Calculated properties

r²SCAN run on Ba8ZnIn2 (space group C2/m) finished: 11 component of the elastic stiffness tensor in Voigt notation = 23.3 GPa, 12 component of the elastic stiffness tensor in Voigt notation = 9.8 GPa, 13 component of the elastic stiffness tensor in Voigt notation = 6.9 GPa, 22 component of the elastic stiffness tensor in Voigt notation = 30.0 GPa, 23 component of the elastic stiffness tensor in Voigt notation = 7.9 GPa, 33 component of the elastic stiffness tensor in Voigt notation = 23.6 GPa
r²SCAN+rVV10 run on Ga4HgSb4Se (space group R3m, no. 160) finished: 11 component of the elastic stiffness tensor in Voigt notation = 99.5 GPa, 12 component of the elastic stiffness tensor in Voigt notation = 33.0 GPa, 13 component of the elastic stiffness tensor in Voigt notation = 29.5 GPa, 33 component of the elastic stiffness tensor in Voigt notation = 112 GPa, 44 component of the elastic stiffness tensor in Voigt notation = 26.3 GPa, 14 component of the elastic stiffness tensor in Voigt notation = -8.9 GPa